crystal  space group  system  theory  remark  result
monoclinic In2Ag8Cu  C2/m  -  r2SCAN meta-GGA  -  unscreened free-electron (Drude) plasma energy 7.44 eV; lowest bare plasma energy over all polarisations 7.10 eV; negative of the ratio of the real to the imaginary part of the permittivity at 633 nm 1.7; solar absorptance α_s (opaque) 18 %; visible transmittance T_vis at a film thickness of 10 nm 35 %; width of the hyperbolic region 0.00 eV
orthorhombic Fe2Rb3S4  Pnma  -  r²SCAN+rVV10  -  formation energy relative to the convex hull 0.0 meV per atom; E_coh 3.86 eV/atom; crystal density 3.42 g/cm³
orthorhombic SrBaSiO4  P212121  -  HSE06 hybrid DFT  -  theoretical minimum direct energy gap 6.63 eV
tetragonal Zn3ScY2  P4/mmm  -  r2SCAN meta-GGA  -  PDOS(E_F) of yttrium 4d orbitals per eV per atom of Y 1.41; PDOS(E_F) of scandium 3d orbitals per eV per atom of Sc 1.35; PDOS(E_F) of zinc 3d orbitals per eV per atom of Zn 0.022
rhombohedral rubidium hexahydroxostannate  R-3  -  r2SCAN meta-GGA  -  elastic stiffness C11 48.1 GPa; elastic stiffness C12 18.6 GPa; elastic stiffness C13 27.4 GPa; elastic stiffness C33 44.8 GPa; elastic stiffness C44 19.9 GPa; elastic stiffness C14 8.2 GPa
rhombohedral Mg3Cd2S2Te3  R3m  -1% (0001) biaxial strain  DFT (PBEsol)  -  lowest ω_opt(Γ) (< 0 if imaginary) 20.66 cm⁻¹
TiCo2Be  R-3m  -  r2SCAN meta-GGA  -  shear modulus μ 62 GPa; Young's modulus E 165 GPa
Ni4Co2AuIn3  Pm  +0.75% biaxial strain in the (001) plane  HSE06 hybrid DFT  -  magnetization M 0.63 μB per atom
monoclinic HfO2  P21/c  F on O's site next to a vacancy of Hf  HSE06 hybrid DFT  -  net spin moment at charge -3 0 μB
triclinic C26H18Br4CuN4O2  P-1  -  r²SCAN+rVV10 shifted to the HSE06 gap  -  theoretical absorption onset energy minus bandgap 0.03 eV; photon energy at which the direct absorption coefficient reaches 10 μm⁻¹ 3.62 eV; α at 589 nm (direct transitions only) 0.54 per μm; photovoltaic efficiency limit of a 0.5 μm film from direct optical transitions 7.8 %
NiH4I2O10·6H2O  P21/c  -  r²SCAN+rVV10  -  depth of the other spin channel's band edge below the valence band maximum 0.28 eV; energy separation between the spin-up and spin-down conduction band minima 0.00 eV
SrZrO3/LaScO3 heterojunction, coherently strained to (001)-oriented KTaO3  -  -  a dielectric-dependent hybrid with spin–orbit coupling  -  valence band offset (first layer relative to the second layer) -0.558 eV; theoretical band gap E_g of the first layer 5.897 eV; theoretical band gap E_g of the second layer 6.200 eV
amorphous Co70Fe12B18  -  -  r2SCAN meta-GGA  a learned potential made the glass  volumetric mass density 8.29 g/cm³
MgHgSn2P4  I-4  holes  r²SCAN with spin–orbit coupling  The undoped crystal's own electrons and holes change the coefficient by 10 μV/K or more up to 10¹⁸ per cm³ at 900 K, and the second set's often at heavier doping and lower temperature too. Those values hang on the gap, and on giving electrons and holes the same relaxation time. r2SCAN usually makes a gap too narrow. HSE06 gives these bands a gap of 1.33 eV  Seebeck coefficient S at T = 300 K and doping concentration 1e+18 cm⁻³ 540 uV/K; Seebeck coefficient S at T = 300 K and doping concentration 1e+19 cm⁻³ 345 uV/K; Seebeck coefficient S at T = 300 K and doping concentration 1e+20 cm⁻³ 173 uV/K; Seebeck coefficient S at T = 300 K and doping concentration 1e+21 cm⁻³ 56 uV/K
monoclinic Cr2PtO8  C2/m  -  r²SCAN+rVV10  without LO-TO splitting  highest Γ-point phonon frequency 1079 cm⁻¹
In7AlP8  F-43m  at 300 K  r²SCAN+rVV10  -  lattice contribution to the thermal conductivity 35 W m-1 K-1; lattice thermal conductivity without isotope scattering 35 W m-1 K-1; lattice thermal conductivity including grain-boundary scattering (100 nm grains) 8.7 W m-1 K-1; lattice heat diffusivity 24 mm²/s; C_V/V 1.49 MJ/(m³ K); anharmonic linewidth/frequency (heat-capacity-weighted, %) 0.39